Calculated properties

TlInI₂ [No. 225], temperature: 300 | PET-OMat, anharmonic (SCPH), at 300 K (on a structure that the potential relaxed and DFT didn't) | mean atomic volume at 300 K by SCPH with a machine-learned force field (MLFF) 41.24 A^3/atom | S_vib (300 K, SCPH, MLIP) 270.4 J/(mol K)